Ag2Zn2Ga (space group #127) | r2SCAN | ωp 6.68 eV | Fermi-surface rms average of vF 10.8 ×10⁵ m/s | λ × ρ0 12.5 ×10⁻¹⁶ Ω m² | minimum plasma frequency 6.36 eV | Drude plasma energy (maximum over directions) 7.27 eV | resistivity scaling figure of merit ρλ for the best axis 10.7 ×10⁻¹⁶ Ω m²
Ca2MgRh4P3 (space group #115) | r2SCAN | ωp 3.46 eV | Fermi-surface rms average of vF 4.72 ×10⁵ m/s | λ × ρ0 21.1 ×10⁻¹⁶ Ω m² | minimum plasma frequency 3.26 eV | Drude plasma energy (maximum over directions) 3.82 eV | resistivity scaling figure of merit ρλ for the best axis 18.1 ×10⁻¹⁶ Ω m²
VCr3Ir4 (space group #139) | r2SCAN | ωp 4.25 eV | Fermi-surface rms average of vF 3.50 ×10⁵ m/s | λ × ρ0 10.5 ×10⁻¹⁶ Ω m² | minimum plasma frequency 3.55 eV | Drude plasma energy (maximum over directions) 4.55 eV | resistivity scaling figure of merit ρλ for the best axis 8.89 ×10⁻¹⁶ Ω m²
La2Pd2Cu15 (space group #166) | r2SCAN | ωp 3.55 eV | Fermi-surface rms average of vF 4.74 ×10⁵ m/s | λ × ρ0 19.7 ×10⁻¹⁶ Ω m² | minimum plasma frequency 3.14 eV | Drude plasma energy (maximum over directions) 4.25 eV | resistivity scaling figure of merit ρλ for the best axis 14.6 ×10⁻¹⁶ Ω m²
PdPt12Sn3 (space group #123) | r2SCAN | ωp 3.11 eV | Fermi-surface rms average of vF 2.48 ×10⁵ m/s | λ × ρ0 14.9 ×10⁻¹⁶ Ω m² | minimum plasma frequency 1.86 eV | Drude plasma energy (maximum over directions) 3.58 eV | resistivity scaling figure of merit ρλ for the best axis 11.7 ×10⁻¹⁶ Ω m²
YMgPd5Si2 (space group #123) | r2SCAN | ωp 3.83 eV | Fermi-surface rms average of vF 7.11 ×10⁵ m/s | λ × ρ0 24.6 ×10⁻¹⁶ Ω m² | minimum plasma frequency 2.96 eV | Drude plasma energy (maximum over directions) 4.19 eV | resistivity scaling figure of merit ρλ for the best axis 20.8 ×10⁻¹⁶ Ω m²
PaPd6Tl (space group #123) | r2SCAN | ωp 2.27 eV | Fermi-surface rms average of vF 4.95 ×10⁵ m/s | λ × ρ0 49.2 ×10⁻¹⁶ Ω m² | minimum plasma frequency 1.57 eV | Drude plasma energy (maximum over directions) 2.55 eV | resistivity scaling figure of merit ρλ for the best axis 40.0 ×10⁻¹⁶ Ω m²
beta-terbium | r2SCAN | ωp 4.82 eV | Fermi-surface rms average of vF 3.66 ×10⁵ m/s | λ × ρ0 8.51 ×10⁻¹⁶ Ω m²